Computed values

AlGaS5 (I-4) was studied in PBEsol (remark: doubtful), where its average electron effective mass equals 0.61 m_e.
Within r²SCAN+rVV10, monoclinic U$_2$PaTl$_2$S$_6$ (No. 12) is found to have an average electron effective mass of 2.30 m_e.
tetragonal MoCuTeO$_6$ (No. 113) was studied in r²SCAN+rVV10, where its average electron effective mass equals 4.20 m_e.
Within r2SCAN, tetragonal Ca$_4$RbCs$_3$As$_2$Sb$_2$ (No. 107) is found to have an average electron effective mass of 0.26 m_e.
orthorhombic NiHgF$_2$ (No. 43) was studied in r²SCAN+U, where its average electron effective mass equals 1.40 m_e.
CuPt-ordered InGaP2 (R3m) was studied in r2SCAN, where its average electron effective mass equals 0.12 m_e. When InGaP2 (partially ordered, R3m) is measured, the electron mass is 0.08 m_e (film, from linear shift of interface free-electron to acceptor line in GaAs/InGaP2 heterostructure, magneto-photoluminescence).
orthorhombic Au$_2$Cs$_3$I (No. 71) was studied in LDA, where its average electron effective mass equals 0.48 m_e.
Within HISS, monoclinic Mo$_2$SSe$_2$Te (No. 8) (remark: doubtful) is found to have an average electron effective mass of 0.53 m_e.
monoclinic Ni$_3$Se$_4$O$_{10}$Cl$_2$ (No. 12) was studied in r²SCAN+U, where its average electron effective mass equals 7.20 m_e.
Within r²SCAN+U+rVV10, MgFe2Cl8 (C2/m) is found to have an average electron effective mass of 24.00 m_e.
Rb(O2)F2 (P-1) was studied in r²SCAN+rVV10, where its average electron effective mass equals 41.00 m_e.
Within r²SCAN+rVV10, monoclinic CsSiHTeSe (No. 8) is found to have an average electron effective mass of 0.30 m_e.
Within r2SCAN, Ba2Bi2O2S3 (C2/m) is found to have an average electron effective mass of 0.45 m_e.
orthorhombic MgB$_2$C$_2$ (No. 64) was studied in r2SCAN, where its average electron effective mass equals 0.56 m_e.
Within PBEsol, Cs2LiRhCl6 (P-3m1) (remark: doubtful) is found to have an average electron effective mass of 1.82 m_e.
Within r²SCAN+rVV10, tetragonal InAs (indium(III) arsenide) (No. 136) is found to have an average electron effective mass of 0.03 m_e. Measurements on InAs (cubic, F-43m) find an electron mass of 0.023 m_e.